Simulation summary

compound	space group	system	theory	result
MgIr2 contact to 6H-SiC(000-1)	-	-	r2SCAN	interface energy E_int 0.88 J/m2
Ta2Ru5	R-3m	-	r2SCAN	volume per atom 14.8 Å³/atom
PdIn2	Fm-3m	-	LDA	volume per atom 20.6 Å³/atom
chrome carbide	Pnma	(101) surface, C-terminated, with Cr, Cr and CrC beneath	r2SCAN	perpendicular relaxation of the outermost carbon atoms away from the slab's central plane -0.46 angstrom